Simulation summary

Task: estimate the HSE06 with spin–orbit coupling result for valence-band holes in c-boron nitride.
Answer: max. power factor/τ (T = 300 K) 19 ×10¹⁰ W/(m K² s), max. power factor/τ (T = 600 K) 53 ×10¹⁰ W/(m K² s) and max. power factor/τ (T = 900 K) 94 ×10¹⁰ W/(m K² s)

Task: estimate the HSE06 with spin–orbit coupling result for electron transport in C10H10LiNO3 (C2, No. 5).
Answer: max. power factor/τ (T = 300 K) 13 ×10¹⁰ W/(m K² s), max. power factor/τ (T = 600 K) 16 ×10¹⁰ W/(m K² s) and max. power factor/τ (T = 900 K) 16 ×10¹⁰ W/(m K² s)

Task: estimate the HSE06 with spin–orbit coupling result for valence-band holes in Cs4KLiGa2F12 (R-3m, No. 166) (remark: The holes are so heavy that they may hop rather than move in bands, which the calculation assumes).
Answer: max. power factor/τ (T = 300 K) 3.2 ×10¹⁰ W/(m K² s), max. power factor/τ (T = 600 K) 3.0 ×10¹⁰ W/(m K² s) and max. power factor/τ (T = 900 K) 2.8 ×10¹⁰ W/(m K² s)

Task: estimate the r2SCAN with spin–orbit coupling result for holes in Sr3Lu4O9 (R3) (remark: The holes are so heavy that they may hop rather than move in bands, which the calculation assumes).
Answer: max. power factor/τ (T = 300 K) 7.4 ×10¹⁰ W/(m K² s), max. power factor/τ (T = 600 K) 8.3 ×10¹⁰ W/(m K² s) and max. power factor/τ (T = 900 K) 7.8 ×10¹⁰ W/(m K² s)

Q: What does r2SCAN with spin–orbit coupling give for electron transport in Ca3SnTe4 (P4/mmm, No. 123) (remark: The undoped crystal's own electrons and holes change the coefficient by 10 μV/K or more up to 10¹⁸ per cm³ at 900 K, and the second set's often at heavier doping and lower temperature too. Those values hang on the gap, and on giving electrons and holes the same relaxation time. r2SCAN usually makes a gap too narrow. HSE06 gives these bands a gap of 0.86 eV)?
A: The peak thermoelectric power factor per relaxation time at 300 K for a thermopower magnitude of 100 μV/K or more is 8.2 ×10¹⁰ W/(m K² s) and the peak thermoelectric power factor per relaxation time at 600 K for a thermopower magnitude of 100 μV/K or more is 44 ×10¹⁰ W/(m K² s).

Task: estimate the HSE06 with spin–orbit coupling result for electron transport in Li7TaO6 (R3, No. 146).
Answer: max. power factor/τ (T = 300 K) 25 ×10¹⁰ W/(m K² s), max. power factor/τ (T = 600 K) 28 ×10¹⁰ W/(m K² s) and max. power factor/τ (T = 900 K) 27 ×10¹⁰ W/(m K² s)

Q: What does r2SCAN with spin–orbit coupling give for valence-band holes in Sr2OI2 (Ibam, No. 72)?
A: The max. power factor/τ (T = 300 K) is 9.0 ×10¹⁰ W/(m K² s), the max. power factor/τ (T = 600 K) is 14 ×10¹⁰ W/(m K² s) and the max. power factor/τ (T = 900 K) is 17 ×10¹⁰ W/(m K² s).

Q: What does r2SCAN with spin–orbit coupling give for electron transport in LaCuZnP2 (P3m1, No. 156) (remark: The undoped crystal's own electrons and holes change the coefficient by 10 μV/K or more up to 10¹⁸ per cm³ at 300 K, up to 10¹⁹ at 600 K and up to 10²⁰ at 900 K, and the second set's often at heavier doping and lower temperature too. Those values hang on the gap, and on giving electrons and holes the same relaxation time. r2SCAN usually makes a gap too narrow. HSE06 gives these bands a gap of 0.48 eV)?
A: The max. power factor/τ (T = 300 K) is 11 ×10¹⁰ W/(m K² s), the max. power factor/τ (T = 600 K) is 29 ×10¹⁰ W/(m K² s) and the max. power factor/τ (T = 900 K) is 54 ×10¹⁰ W/(m K² s).

Q: What does r2SCAN with spin–orbit coupling give for holes in Mg15ZnO16 (P4/mmm)?
A: The max. power factor/τ (T = 300 K) is 6.1 ×10¹⁰ W/(m K² s) and the max. power factor/τ (T = 600 K) is 12 ×10¹⁰ W/(m K² s).

Task: estimate the HSE06 with spin–orbit coupling result for electron transport in BeCN2 (I-42d, No. 122).
Answer: max. power factor/τ (T = 300 K) 8.3 ×10¹⁰ W/(m K² s), max. power factor/τ (T = 600 K) 28 ×10¹⁰ W/(m K² s) and max. power factor/τ (T = 900 K) 44 ×10¹⁰ W/(m K² s)

Q: What does r2SCAN with spin–orbit coupling give for electron transport in Ca(N3)2 (calcium azide) (Fddd, No. 70)?
A: The max. power factor/τ (T = 300 K) is 6.0 ×10¹⁰ W/(m K² s), the max. power factor/τ (T = 600 K) is 16 ×10¹⁰ W/(m K² s) and the max. power factor/τ (T = 900 K) is 26 ×10¹⁰ W/(m K² s).

Q: What does r2SCAN with spin–orbit coupling give for valence-band holes in CsCO2N5 (C2/c, No. 15) (remark: The holes are so heavy that they may hop rather than move in bands, which the calculation assumes)?
A: The max. power factor/τ (T = 300 K) is 3.0 ×10¹⁰ W/(m K² s), the max. power factor/τ (T = 600 K) is 2.5 ×10¹⁰ W/(m K² s) and the max. power factor/τ (T = 900 K) is 2.5 ×10¹⁰ W/(m K² s).

Task: estimate the HSE06 with spin–orbit coupling result for electron transport in AuS (gold monosulfide) (C2/m, No. 12).
Answer: max. power factor/τ (T = 300 K) 12 ×10¹⁰ W/(m K² s), max. power factor/τ (T = 600 K) 28 ×10¹⁰ W/(m K² s) and max. power factor/τ (T = 900 K) 47 ×10¹⁰ W/(m K² s)

Task: estimate the r2SCAN with spin–orbit coupling result for valence-band holes in BaCa(CO3)2 (barium calcium carbonate) (P321, No. 150).
Answer: max. power factor/τ (T = 300 K) 13 ×10¹⁰ W/(m K² s), max. power factor/τ (T = 600 K) 19 ×10¹⁰ W/(m K² s) and max. power factor/τ (T = 900 K) 18 ×10¹⁰ W/(m K² s)

Task: estimate the HSE06 with spin–orbit coupling result for electron transport in ordered HgTe0.75S0.25 (P-4m2, No. 115).
Answer: peak thermoelectric power factor per relaxation time at 300 K for a thermopower magnitude of 100 μV/K or more 0.99 ×10¹⁰ W/(m K² s)

Task: estimate the r2SCAN with spin–orbit coupling result for valence-band holes in Bi6HfO8(PO4)2 (C2, No. 5).
Answer: max. power factor/τ (T = 300 K) 11 ×10¹⁰ W/(m K² s), max. power factor/τ (T = 600 K) 14 ×10¹⁰ W/(m K² s) and max. power factor/τ (T = 900 K) 16 ×10¹⁰ W/(m K² s)

Q: What does HSE06 with spin–orbit coupling give for electron transport in scheelite-type barium tungstate (I41/a, No. 88)?
A: The max. power factor/τ (T = 300 K) is 17 ×10¹⁰ W/(m K² s), the max. power factor/τ (T = 600 K) is 26 ×10¹⁰ W/(m K² s) and the max. power factor/τ (T = 900 K) is 26 ×10¹⁰ W/(m K² s).

Task: estimate the HSE06 with spin–orbit coupling result for valence-band holes in ordered GeSe0.5S0.5 (Pmc21, No. 26).
Answer: max. power factor/τ (T = 300 K) 11 ×10¹⁰ W/(m K² s), max. power factor/τ (T = 600 K) 33 ×10¹⁰ W/(m K² s) and max. power factor/τ (T = 900 K) 55 ×10¹⁰ W/(m K² s)

Task: estimate the HSE06 with spin–orbit coupling result for holes in Cd2Sn2AsP3 (C2).
Answer: peak thermoelectric power factor per relaxation time at 300 K for a thermopower magnitude of 100 μV/K or more 8.6 ×10¹⁰ W/(m K² s) and peak thermoelectric power factor per relaxation time at 600 K for a thermopower magnitude of 100 μV/K or more 35 ×10¹⁰ W/(m K² s)

Q: What does HSE06 with spin–orbit coupling give for valence-band holes in Tl3SbS3 (R3m, No. 160)?
A: The max. power factor/τ (T = 300 K) is 13 ×10¹⁰ W/(m K² s), the max. power factor/τ (T = 600 K) is 35 ×10¹⁰ W/(m K² s) and the max. power factor/τ (T = 900 K) is 52 ×10¹⁰ W/(m K² s).

Q: What does r2SCAN with spin–orbit coupling give for valence-band holes in Mg2Pt3O8 (C2/m, No. 12)?
A: The max. power factor/τ (T = 300 K) is 11 ×10¹⁰ W/(m K² s), the max. power factor/τ (T = 600 K) is 20 ×10¹⁰ W/(m K² s) and the max. power factor/τ (T = 900 K) is 25 ×10¹⁰ W/(m K² s).

Q: What does HSE06 with spin–orbit coupling give for holes in SrBi6V4O20 (P-1)?
A: The max. power factor/τ (T = 300 K) is 8.6 ×10¹⁰ W/(m K² s) and the max. power factor/τ (T = 600 K) is 8.5 ×10¹⁰ W/(m K² s).

Task: estimate the r2SCAN with spin–orbit coupling result for electrons in BaIn2P2 (P21/m) (remark: The undoped crystal's own electrons and holes change the coefficient by 10 μV/K or more up to 10¹⁸ per cm³ at 900 K, and the second set's often at heavier doping and lower temperature too. Those values hang on the gap, and on giving electrons and holes the same relaxation time. r2SCAN usually makes a gap too narrow. HSE06 gives these bands a gap of 0.96 eV).
Answer: max. power factor/τ (T = 300 K) 4.5 ×10¹⁰ W/(m K² s), max. power factor/τ (T = 600 K) 11 ×10¹⁰ W/(m K² s) and max. power factor/τ (T = 900 K) 17 ×10¹⁰ W/(m K² s)

Task: estimate the HSE06 with spin–orbit coupling result for electron transport in Sr2In2O5 (C2/m, No. 12).
Answer: max. power factor/τ (T = 300 K) 2.2 ×10¹⁰ W/(m K² s), max. power factor/τ (T = 600 K) 6.2 ×10¹⁰ W/(m K² s) and max. power factor/τ (T = 900 K) 11 ×10¹⁰ W/(m K² s)